Simulation summary

| crystal | symmetry | method | remark | result |
|---|---|---|---|---|
| CuYSn | No. 186 | OFR2 | - | volume of the conventional unit cell 125.8 Å³; number of atoms in the cell 6; volume per atom 20.97 Å³ |
| NaLiIn | I-4 | r2SCAN | - | volume of the conventional unit cell 629.3 Å³; number of formula units Z 8 |
| AgCdAlTe3 | Cm | r2SCAN | - | volume of the conventional unit cell (12 atoms) 386.5 Å³ |
| ZrNb3Si4 | Pm | PBEsol | - | volume of the conventional unit cell (Z = 1) 125.1 Å³ |
| TiSn2 | I4/mcm | PET-MAD-S 1.6 (machine-learned potential) | doubtful | volume of the conventional unit cell 279.5 Å³; number of atoms in the cell 12 |
| Sc2(CN2)3 | No. 12 | r2SCAN | - | volume of the conventional unit cell (Z = 2) 297.4 Å³; volume per atom 13.52 Å³ |
| Cs2Zn3N2S | No. 191 | MACE-MPA-0+D3(BJ) (machine-learned potential) | - | volume of the conventional unit cell 225.5 Å³; number of formula units Z 1 |
| CaY2Ag3 | P-3m1 | r2SCAN | - | volume of the conventional unit cell (12 atoms) 288.7 Å³ |
| MgAl2 | Cmcm | PBE | - | volume of the conventional unit cell (12 atoms) 220.1 Å³; volume per atom 18.35 Å³ |
| Y2GaPb5 | No. 123 | r2SCAN | - | volume of the conventional unit cell 217.1 Å³; number of formula units Z 1 |
| ReFePt | P3m1 | HSE06 | not the ground state; doubtful | volume of the conventional unit cell 42.95 Å³; number of atoms in the cell 3 |
| SnPtS3Se | Pm | r2SCAN+rVV10 | - | volume of the conventional unit cell 130.5 Å³; number of formula units Z 1 |